First-principles data

When the V(O) defect in rhombohedral alite (tricalcium silicate) is calculated with DFT-HSE06 (remark: further charges may be stable; The perfect crystal gains by a distortion that a defect or a carrier set off in another calculation, so it is probably unstable at 0 K, and these numbers are for the undistorted form), the transition level above valence band (+2/+1) is 3.61 eV, the transition level below conduction band (+2/+1) is 1.67 eV, the transition level above valence band (+1/0) is 4.34 eV and the transition level below conduction band (+1/0) is 0.94 eV.
When interstitial H in Ag2Al2Te3S (C2) is calculated with DFT-HSE06, the transition level above valence band (+1/-1) is 0.96 eV and the transition level below conduction band (+1/-1) is 1.19 eV.
We ran r2SCAN+rVV10 with HSE06 band edges on the S(i) defect in La3SbS6 (Cmc21) (remark: further charges may be stable) and found that its transition level above valence band (0/-2) is 1.05 eV and its transition level below conduction band (0/-2) is 0.93 eV.
When the V(S) defect in ordered Mg0.2Cd0.8S (I-4) (Wyckoff position 2c at (0, 0.5, 0.25)) is calculated with DD-RSH-CAM, the transition level above valence band (+2/0) is 1.92 eV and the transition level below conduction band (+2/0) is 1.33 eV.
We ran r2SCAN with HSE06 band edges on the Te(Sb) defect in YNiSb (F-43m) and found that its transition level above valence band (+1/0) is 0.41 eV and its transition level below conduction band (+1/0) is 0.03 eV.
When the Se(As) defect in alpha-arsenic tritelluride (C2/m) (Wyckoff site 4i, x = 0.12, y = 0, z = 0.44) is calculated with DFT-HSE06, the transition level above valence band (+1/-1) is 0.46 eV and the transition level below conduction band (+1/-1) is 0.28 eV.
When the S(As) defect in Sr3SnAs4 (Pnma) (Wyckoff position 4c at (0.18, 0.25, 0.79)) is calculated with DD-RSH-CAM (remark: further charges may be stable), the transition level above valence band (+1/0) is 1.17 eV and the transition level below conduction band (+1/0) is 0.01 eV.
When the V(Ba) defect in BaZnP2O7 (barium zinc pyrophosphate) (P-1) is calculated with DFT-HSE06 (remark: further charges may be stable), the transition level above valence band (+1/0) is 0.39 eV, the transition level below conduction band (+1/0) is 6.12 eV, the transition level above valence band (0/-2) is 1.33 eV and the transition level below conduction band (0/-2) is 5.18 eV.
When the N(O) defect in pucherite (BVO) (on the 8d position, fractional coordinates 0.15, 0.31, 0.04) is calculated with r2SCAN with HSE06 band edges, the transition level above valence band (+3/+2) is 1.39 eV and the transition level below conduction band (+3/+2) is 2.34 eV.
When the Ge(P) defect in ordered Sr0.5Ca0.5P (P-62m) (atomic position 2e: 0, 0, 0.19) is calculated with r2SCAN+rVV10 with HSE06 band edges, the transition level above valence band (+1/0) is 0.17 eV, the transition level below conduction band (+1/0) is 0.96 eV, the transition level above valence band (0/-1) is 0.57 eV and the transition level below conduction band (0/-1) is 0.56 eV.
When the Bi(Ba) defect in BaBi2B4O10 (P21/c) is calculated with r2SCAN with HSE06 band edges (remark: further charges may be stable), the transition level above valence band (+1/0) is 2.83 eV and the transition level below conduction band (+1/0) is 1.86 eV.
We ran DFT-HSE06 on the O(i) defect in tetragonal lanthanum oxyfluoride (remark: further charges may be stable) and found that its transition level above valence band (+2/0) is 1.03 eV and its transition level below conduction band (+2/0) is 5.33 eV.
When the F(O) defect in KS2O3 (potassium tetrathionate) (Cc) (Wyckoff site 4a, x = 0.12, y = 0.06, z = 0.44) is calculated with r2SCAN with HSE06 band edges, the transition level above valence band (+1/0) is 1.97 eV, the transition level below conduction band (+1/0) is 3.14 eV, the transition level above valence band (0/-1) is 2.58 eV and the transition level below conduction band (0/-1) is 2.54 eV.
We ran DD-RSH-CAM on the H(i) defect in CaFe2O4-type strontium yttrium oxide and found that its transition level above valence band (+1/-1) is 4.64 eV and its transition level below conduction band (+1/-1) is 2.17 eV.
We ran r2SCAN+rVV10 with HSE06 band edges on the V(Ag) defect in AgAl3As2Te2 (P-4m2) and found that its transition level above valence band (0/-1) is 0.09 eV and its transition level below conduction band (0/-1) is 1.44 eV.
We ran DFT-r2SCAN on a Sc(Hf)-F(i) pair in monoclinic hafnia (P21/c) (remark: Sc_Hf–F_i(0) can rearrange into a lower defect; the host may rearrange around Sc_Hf–F_i(0); the host may rearrange around Sc_Hf–F_i(-1); Sc_Hf–F_i can rearrange into a lower defect) and found that its transition level above valence band (0/-1) is 0.25 eV.
We ran DFT-HSE06 on the F(O) defect in CaO2 (calcium peroxide) (C2/c) and found that its transition level above valence band (+1/0) is 0.97 eV, its transition level below conduction band (+1/0) is 4.20 eV, its transition level above valence band (0/-1) is 1.55 eV and its transition level below conduction band (0/-1) is 3.62 eV.
We ran DFT-HSE06 on the S(i) defect in ordered Mg0.5Zn0.5S (P-4m2) and found that its transition level above valence band (+1/0) is 0.36 eV, its transition level below conduction band (+1/0) is 3.45 eV, its transition level above valence band (0/-2) is 3.36 eV and its transition level below conduction band (0/-2) is 0.45 eV.
When a Ca(Y)-Ge(Y) pair in cubic yttria (Ia-3) is calculated with DFT-HSE06 (remark: some electrons of Ca_Y–Ge_Y(-3) may be the host's own; some electrons of Ca_Y–Ge_Y(-4) may be the host's own), the transition level above valence band (-3/-4) is 5.55 eV and the transition level below conduction band (-3/-4) is 0.11 eV.
We ran r2SCAN with HSE06 band edges on the Mo(i) defect in cubic scandia (remark: further charges may be stable) and found that its transition level above valence band (+1/0) is 4.12 eV and its transition level below conduction band (+1/0) is 1.58 eV.
We ran DD-RSH-CAM on the V(O) defect in ZnRh2O4 (zinc rhodium oxide) (Fd-3m) and found that its transition level above valence band (0/-1) is 2.88 eV, its transition level below conduction band (0/-1) is 0.80 eV, its transition level above valence band (-1/-2) is 3.03 eV and its transition level below conduction band (-1/-2) is 0.66 eV.
When the N(O) defect in MgZn2(AsO4)2 (P21/c) (atomic position 4e: 0.21, 0.57, 0.14) is calculated with r2SCAN with HSE06 band edges (remark: further charges may be stable), the transition level above valence band (0/-1) is 2.80 eV and the transition level below conduction band (0/-1) is 2.09 eV.
We ran DFT-HSE06 on interstitial H in α-Si3N4 (P31c) and found that its transition level above valence band (+1/-1) is 3.50 eV and its transition level below conduction band (+1/-1) is 2.63 eV.
We ran DFT-HSE06 on the V(In) defect in In2MoO4(TeO3)2 (P21/c) (atomic position 4e: 0.18, 0.74, 0.13) and found that its transition level above valence band (+1/-1) is 1.73 eV, its transition level below conduction band (+1/-1) is 2.18 eV, its transition level above valence band (-1/-3) is 1.81 eV and its transition level below conduction band (-1/-3) is 2.11 eV.
We ran DFT-HSE06 on the V(Te) defect in Ga2TeS2 (Cc) and found that its transition level above valence band (+2/0) is 0.91 eV, its transition level below conduction band (+2/0) is 1.62 eV, its transition level above valence band (0/-2) is 1.74 eV and its transition level below conduction band (0/-2) is 0.79 eV.
When the V(H) defect in NaYRuH6 (F-43m) is calculated with DD-RSH-CAM, the transition level above valence band (+1/0) is 2.59 eV, the transition level below conduction band (+1/0) is 2.48 eV, the transition level above valence band (0/-1) is 4.05 eV and the transition level below conduction band (0/-1) is 1.03 eV.
We ran r2SCAN with HSE06 band edges on Ca on Ag's site in CaAgScS3 (P21/m) and found that its transition level above valence band (+1/0) is 1.54 eV and its transition level below conduction band (+1/0) is 0.02 eV.
We ran DD-RSH-CAM on the Ba(Sc) defect in BaSc2Te4 (Pnma) (Wyckoff position 4c at (0.06, 0.25, 0.39)) and found that its transition level above valence band (0/-1) is 0.02 eV and its transition level below conduction band (0/-1) is 1.14 eV.
We ran DFT-HSE06 on Sr on Hf's site in HfZrO4 (Pc) (an ordered alloy) and found that its transition level above valence band (0/-2) is 1.19 eV and its transition level below conduction band (0/-2) is 4.40 eV.
When the N(O) defect in double perovskite lanthanum magnesium titanate (atomic position 4e: 0.26, 0.71, 0.04) is calculated with DD-RSH-CAM (remark: further charges may be stable), the transition level above valence band (+3/+2) is 2.10 eV, the transition level below conduction band (+3/+2) is 4.13 eV, the transition level above valence band (+2/0) is 2.23 eV, the transition level below conduction band (+2/0) is 4.01 eV, the transition level above valence band (0/-1) is 2.54 eV and the transition level below conduction band (0/-1) is 3.69 eV.
We ran DFT-HSE06 on the Dy(Ba) defect in BaGaSnH (P3m1) (remark: 4f levels left out) and found that its transition level above valence band (+1/0) is 0.82 eV and its transition level below conduction band (+1/0) is 0.00 eV.
We ran DD-RSH-CAM on the O(As) defect in ZnAs (zinc monoarsenide) (Pbca) and found that its transition level above valence band (+1/-1) is 0.38 eV and its transition level below conduction band (+1/-1) is 0.48 eV.